Calculated properties

[r2SCAN meta-GGA] Ca2Pt4Al3Ge [P-4m2]: Ge quadrupolar coupling constant CQ (absolute value) = 10.2 MHz, highest Ge NQR frequency = 1.71 MHz
[r2SCAN meta-GGA] Ti6ZnGa2 [C2/m]: Ga quadrupolar coupling constant CQ (absolute value) = 32.3 MHz, highest Ga NQR frequency = 17.1 MHz
[r2SCAN+U] LiSr3FeO6 [R-3c]: O quadrupolar coupling constant CQ (absolute value) = 6.46 MHz, highest O NQR frequency = 1.94 MHz
[r2SCAN meta-GGA] double perovskite Gd2ZnTiO6: Zn quadrupolar coupling constant CQ (absolute value) = 3.59 MHz, highest Zn NQR frequency = 0.962 MHz, electric field gradient Vzz at Ti = 1.29 ×10²¹ V/m², titanium electric field gradient (EFG) asymmetry parameter = 0.84, Ti quadrupolar coupling constant CQ (absolute value) = 7.68 MHz, highest Ti NQR frequency = 1.52 MHz